DFT results

With r²SCAN, we obtain for Ca2Pt5Si3 (space group Ibam) an absorption of a small sphere in water (400 to 700 nm) of 22 μm²/μm³ and an absorption of a small sphere in water (700 to 1350 nm) of 5.7 μm²/μm³.

With r²SCAN, we obtain for BaCu3Ge2 (space group C2/m) an absorption of a small sphere in water (400 to 700 nm) of 20 μm²/μm³ and an absorption of a small sphere in water (700 to 1350 nm) of 5.9 μm²/μm³.

Calculations on LaRhGa2 (space group Cmcm) with r²SCAN yield an absorption of a small sphere in water (400 to 700 nm) of 16 μm²/μm³ and an absorption of a small sphere in water (700 to 1350 nm) of 5.8 μm²/μm³.

With r²SCAN, we obtain for BiRh2O5 (space group Pnma) an absorption of a small sphere in water (400 to 700 nm) of 8.7 μm²/μm³ and an absorption of a small sphere in water (700 to 1350 nm) of 8.6 μm²/μm³.

Calculations on La4RhPt2 (space group C2/m) with r²SCAN yield an absorption of a small sphere in water (400 to 700 nm) of 18 μm²/μm³ and an absorption of a small sphere in water (700 to 1350 nm) of 6.9 μm²/μm³.

Calculations on Zr5Al2Sb (space group I4/mcm) with r²SCAN yield an absorption of a small sphere in water (400 to 700 nm) of 16 μm²/μm³ and an absorption of a small sphere in water (700 to 1350 nm) of 6.9 μm²/μm³.

Calculations on SrLa2Ag6 (space group P6/mmm) with r²SCAN yield an absorption of a small sphere in water (400 to 700 nm) of 36 μm²/μm³ and an absorption of a small sphere in water (700 to 1350 nm) of 5.0 μm²/μm³.

Calculations on Ag3AuZn2 (space group C2/m) with r²SCAN yield an absorption of a small sphere in water (400 to 700 nm) of 25 μm²/μm³ and an absorption of a small sphere in water (700 to 1350 nm) of 1.5 μm²/μm³.

With r²SCAN, we obtain for Ba2MgPtAu (space group P4/nmm) an absorption of a small sphere in water (400 to 700 nm) of 29 μm²/μm³ and an absorption of a small sphere in water (700 to 1350 nm) of 8.4 μm²/μm³.

With r²SCAN, we obtain for Ca2MgNi2 (space group Immm) an absorption of a small sphere in water (400 to 700 nm) of 19 μm²/μm³ and an absorption of a small sphere in water (700 to 1350 nm) of 6.6 μm²/μm³.

Calculations on BaPt2Si2 (space group C2/m) with r²SCAN yield an absorption of a small sphere in water (400 to 700 nm) of 18 μm²/μm³ and an absorption of a small sphere in water (700 to 1350 nm) of 6.8 μm²/μm³.

With r²SCAN, we obtain for BaSc4In5 (space group P4/mmm) an absorption of a small sphere in water (400 to 700 nm) of 17 μm²/μm³ and an absorption of a small sphere in water (700 to 1350 nm) of 5.1 μm²/μm³.

With r²SCAN, we obtain for BaZn2Sn2 (space group I4/mmm) an absorption of a small sphere in water (400 to 700 nm) of 12 μm²/μm³ and an absorption of a small sphere in water (700 to 1350 nm) of 4.5 μm²/μm³.

Calculations on CaPtSn4 (space group P21/m) with r²SCAN yield an absorption of a small sphere in water (400 to 700 nm) of 14 μm²/μm³ and an absorption of a small sphere in water (700 to 1350 nm) of 3.4 μm²/μm³.

Calculations on PdCu5 (space group C2/m) with r²SCAN yield an absorption of a small sphere in water (400 to 700 nm) of 23 μm²/μm³ and an absorption of a small sphere in water (700 to 1350 nm) of 4.1 μm²/μm³.

With r²SCAN, we obtain for Sc2ZrO (space group Cmmm) an absorption of a small sphere in water (400 to 700 nm) of 20 μm²/μm³ and an absorption of a small sphere in water (700 to 1350 nm) of 6.3 μm²/μm³.

With r2SCAN+rVV10, we obtain for BaSrCuGe (space group R3m) an absorption of a small sphere in water (400 to 700 nm) of 29 μm²/μm³ and an absorption of a small sphere in water (700 to 1350 nm) of 10 μm²/μm³.

With r²SCAN, we obtain for NiPtGa (space group P63/mmc) an absorption of a small sphere in water (400 to 700 nm) of 19 μm²/μm³ and an absorption of a small sphere in water (700 to 1350 nm) of 4.6 μm²/μm³.

With r²SCAN, we obtain for TaVW14 (space group Cmmm) an absorption of a small sphere in water (400 to 700 nm) of 11 μm²/μm³ and an absorption of a small sphere in water (700 to 1350 nm) of 4.5 μm²/μm³.

With r²SCAN, we obtain for CaPt2Al3 (space group C2/m) an absorption of a small sphere in water (400 to 700 nm) of 31 μm²/μm³ and an absorption of a small sphere in water (700 to 1350 nm) of 3.3 μm²/μm³.

Calculations on CoIr2Ga4 (space group R-3m) with r²SCAN yield an absorption of a small sphere in water (400 to 700 nm) of 22 μm²/μm³ and an absorption of a small sphere in water (700 to 1350 nm) of 4.5 μm²/μm³.

With r2SCAN+rVV10, we obtain for La8P3OS4 (space group R-3m) an absorption of a small sphere in water (400 to 700 nm) of 11 μm²/μm³ and an absorption of a small sphere in water (700 to 1350 nm) of 30 μm²/μm³.

Calculations on Ac3As2Se (space group Immm) with r2SCAN+rVV10 yield an absorption of a small sphere in water (400 to 700 nm) of 7.6 μm²/μm³ and an absorption of a small sphere in water (700 to 1350 nm) of 17 μm²/μm³.

With r²SCAN, we obtain for Hf3GeP2 (space group Immm) an absorption of a small sphere in water (400 to 700 nm) of 14 μm²/μm³ and an absorption of a small sphere in water (700 to 1350 nm) of 9.4 μm²/μm³.